At the r2SCAN level, Bi3O2(AsO4)2 (P-1) shows a cell volume V (30 atoms) of 419.4 Å³.
According to HSE06, orthorhombic Ag2SnTe3 (Imm2, #44) has a unit cell volume of 405.8 Å³ and a number of atoms in the cell of 12.
At the HSE06 level, tetragonal CdZrZn (P4/nmm, #129) shows a unit cell volume of 118.8 Å³ and a number of atoms in the cell of 6.
At the HSE06 level, orthorhombic Na2Cd3SnO6 (Fddd, #70) shows a conventional cell volume of 1207 Å³, a number of formula units Z of 8 and a volume per atom of 12.57 Å³.
According to PBE, L12 TaIr3 has a volume of the conventional unit cell of 60.37 Å³ and a number of atoms in the cell of 4.
According to LDA, MgSnF6 (R-3) has a volume of the conventional unit cell (hexagonal axes) of 253.8 Å³ and a number of formula units Z of 3.
According to r2SCAN, cubic Ta4GaTe4Se4 (F-43m, #216) has a volume of the unit cell of 1318 Å³, a number of atoms in the cell of 52 and a volume per atom of 25.35 Å³.
According to EAM (force field), cubic NiW3 (Fm-3m, #225) has a unit cell volume of 241.6 Å³, a number of atoms in the cell of 16 and a volume per atom of 15.10 Å³.